Simulation summary

Y4MgIn3 in I4/mmm, no. 139 by r2SCAN meta-GGA → absorption of a small sphere in water (400 to 700 nm) 15 μm²/μm³, absorption of a small sphere in water (700 to 1350 nm) 3.6 μm²/μm³
Ba2Pd3AgIn4 in P-4m2, no. 115, (001)-oriented surface, top layer half a plane of Ba, then In and, on the other side, top layer half a plane of Ba, then Pd by r2SCAN meta-GGA → mean surface energy 0.83 J/m², mean tensile surface stress averaged over directions 0.6 N/m
BaBiO(AsO4) in C2/m, no. 12 by r2SCAN meta-GGA → quadrupole coupling size (Bi) 867 MHz, highest NQR line (Bi) 140 MHz, field gradient Vzz (As) -5.82 ×10²¹ V/m², field gradient's asymmetry (As) 0.09, quadrupole coupling size (As) 43.8 MHz, highest NQR line (As) 21.9 MHz
Pd3InSnSe2 in R-3m, no. 166 by HSE06 hybrid DFT → volume 19.9 Å³/atom
MgTaRuRh in F-43m, no. 216 by PBEsol with spin–orbit coupling → superconducting temperature at other mu star (0.10) 0.00 K, superconducting temperature at other mu star (0.16) 0.00 K
Fm-3m PbSe(110) on I4/mcm Ba3SiO5(112) by r2SCAN+rVV10 → work of separation 0.55 J/m², shortest distance across 2.26 Å, interface dipole 1.63 eV
In4GaP4As in I-4m2 by GFN1-xTB (tight binding) → shear modulus (Hill average) 24.94 GPa, Young's modulus (Hill average) 66.54 GPa, elastic constant C11 105.7 GPa, elastic constant C12 37.89 GPa, elastic constant C13 55.46 GPa, elastic constant C33 91.13 GPa
SrZn2Si2 in P21/m, no. 11 by r2SCAN meta-GGA → formation energy -0.32 eV/atom
Pd9CdIn2 in P-3m1, no. 164 by SevenNet-0 (machine-learned potential) (remark: without LO-TO splitting) → highest zone-center phonon frequency 166 cm-1
SrNi(SeO4)2 in R-3, no. 148 by r2SCAN+U → elastic constant (C15) -1.8 GPa
Mg3Sc4Se8 in C2/m, no. 12 by r2SCAN meta-GGA → states at the Fermi level per eV per atom of its element (Sc 3d) 0.85, states at the Fermi level per eV per atom of its element (Se 4p) 0.032
NiRhSn2 in P-3m1, no. 164 by r2SCAN meta-GGA → unscreened plasma energy of free electrons 6.78 eV, least unscreened plasma energy over polarisations 4.80 eV, lowest plasmon 15.13 eV, plasmonic quality −ε1/ε2 at 633 nm 0.69, sunlight absorbed by an opaque piece 36 %, daylight through a 10 nm film 39 %